Simulation summary

When TmMn6Sn6 [P6/mmm] is calculated with DFT-r2SCAN (remark: 4f moments left out), the net moment is 0.00 μB/formula unit.